Computed values

* sillenite Bi12GeO20, 3d core orbital of germanium, reference: germanium, in space group 227: DFT-r2SCAN EB referred to the valence-band maximum (VBM) 28.12 eV, core-level binding energy shift -1.24 eV, core-level shift in the initial-state approximation -1.96 eV, final-state screening contribution to the chemical shift 0.72 eV
* BaZn(BO3)F (space group P-6, #174), 1s core orbital of boron: DFT-HSE06 EB referred to the valence-band maximum (VBM) 187.97 eV
* MgSb2O6 (space group P42/mnm), Sb 3d core level, reference: antimony, in space group 166: DFT-r2SCAN EB referred to the valence-band maximum (VBM) 528.83 eV, core-level binding energy shift 0.63 eV, core-level shift in the initial-state approximation -1.18 eV, final-state screening contribution to the chemical shift 1.81 eV
* rynersonite (CaTa2O6), 1s core orbital of oxygen: DFT-HSE06 EB referred to the valence-band maximum (VBM) 526.28 eV
* BaGe4O9 (space group P321, #150), 3d5/2 core orbital of germanium: DFT-HSE06 EB referred to the valence-band maximum (VBM) 28.25 eV
* Al4SiC4 (space group P6_3mc, #186), 1s core orbital of carbon, reference: graphite, in space group 194: DFT-r2SCAN EB referred to the valence-band maximum (VBM) 281.55 eV, core-level binding energy shift -2.85 eV, core-level shift in the initial-state approximation -2.45 eV, final-state screening contribution to the chemical shift -0.40 eV
* Ga3AlO6 (space group R-3), Ga 2p3/2 core level: DFT-HSE06 EB referred to the valence-band maximum (VBM) 1111.77 eV
* stannite Cu2HgSiTe4, 4f7/2 core orbital of mercury: DFT-HSE06 EB referred to the valence-band maximum (VBM) 98.87 eV
* löllingite-type RuAs2, 3d core orbital of arsenic, reference: arsenic, in space group 166: DFT-r2SCAN EB referred to the valence-band maximum (VBM) 40.47 eV, core-level binding energy shift -1.23 eV, core-level shift in the initial-state approximation -1.22 eV, final-state screening contribution to the chemical shift -0.01 eV
* Bi2MgHfO6 (space group P2_1/c, #14), 1s core orbital of oxygen, reference: IrO2, in space group 136: DFT-r2SCAN EB referred to the valence-band maximum (VBM) 528.10 eV, core-level binding energy shift -1.90 eV, core-level shift in the initial-state approximation -2.95 eV, final-state screening contribution to the chemical shift 1.05 eV
* orthorhombic InVO4, 1s core orbital of oxygen: DFT-HSE06 EB referred to the valence-band maximum (VBM) 526.54 eV
* Mg3Nb6O11 (space group P-3m1, #164), 3d5/2 core orbital of niobium: DFT-HSE06 EB referred to the valence-band maximum (VBM) 202.87 eV